Crystal	Symmetry	Functional	Remark	Result
SmMgPd	#189	r2SCAN meta-GGA	-	cell volume V (Z = 3) 201.1 Å³
Rb$_2$Li$_4$Ac$_2$Bi$_3$Sb	#8	DFT (PBEsol)	-	unit cell volume (24 atoms) 773.4 Å³; volume per atom 32.23 Å³
La$_2$CoSn$_4$	#38	r2SCAN+rVV10	-	conventional cell volume 365.5 Å³; number of formula units Z 2
Ca$_6$CoNiMn$_2$O$_{12}$	#155	r2SCAN meta-GGA	not the ground state	unit cell volume (hexagonal axes, Z = 3) 757.8 Å³
wurtzite LiF	-	DFT (PBEsol)	-	volume of the unit cell 39.90 Å³; number of formula units Z 2
Ru5Pt	Pmmn	MACE-MPA-0 (machine-learned potential)	-	unit cell volume (12 atoms) 168.8 Å³
SnGeSi10	Cm	GFN1-xTB (tight binding)	-	volume of the unit cell (Z = 2) 547.8 Å³
Cd4HgS2Se3	R3m	r2SCAN meta-GGA	-	unit-cell volume (hexagonal axes) 829.1 Å³; number of atoms in the cell 30
CsPbIClBr	#47	DFT (PBEsol)	-	cell volume 208.6 Å³; number of atoms in the cell 5
La$_2$OsSiAs	#12	r2SCAN meta-GGA	-	cell volume 469.2 Å³; number of atoms in the cell 20
BN	#42	r2SCAN+rVV10	-	volume of the unit cell (8 atoms) 70.81 Å³; volume per atom 8.851 Å³
GaAlSb$_2$	#115	PET-OMAD-S (machine-learned potential)	-	unit cell volume 115.3 Å³; number of formula units Z 1; volume per atom 28.83 Å³